At the r²SCAN level, AuCl (Cmme) shows a net magnetic moment μ of 0.00 μ_B/atom. At the r2SCAN+rVV10 level, Mg4P2Te (R-3m) shows a net magnetic moment μ of 0.00 μ_B/atom. At the r²SCAN level, orthorhombic Pr4Al3Si5 (Pmm2) (remark: 4f moments left out) shows a net magnetic moment μ of 0.00 μ_B/atom. At the r²SCAN level, tetragonal Ti4CuP (P4/mcc) shows a net magnetic moment μ of 0.00 μ_B/atom. According to r²SCAN, orthorhombic Na2ErI4F (Immm) (remark: 4f moments left out) has a net magnetic moment μ of 0.00 μ_B/atom. At the rev-vdW-DF2 level, rhombohedral AgBiTe2 (R-3m) shows a net magnetic moment μ of 0.00 μ_B/atom. According to r²SCAN, hexagonal NbMnGa (P-62m) has a net magnetic moment μ of 0.90 μ_B/atom. At the optB86b-vdW level, hexagonal NCl3 (P6_3) shows a net magnetic moment μ of 0.00 μ_B/atom.